DFT results

Q: What does r²SCAN give for Ta3NiB3 (Cmcm)?
A: The unit-cell volume is 310.0 Å³, the number of atoms in the cell is 28 and the volume per atom is 11.07 Å³.

Q: What does GGA-PBEsol give for Ba$_{2}$Zn (I4/mmm, #139)?
A: The volume of the conventional unit cell is 241.0 Å³ and the number of formula units Z is 2.

Task: estimate the r²SCAN result for YGaO$_{2}$ (P2$_{1}$/m, #11).
Answer: conventional cell volume 460.5 Å³ and number of formula units Z 8

Q: What does r²SCAN give for tetradymite-type Sb2Te2Se (R-3m)?
A: The cell volume (hexagonal axes, Z = 3) is 484.2 Å³.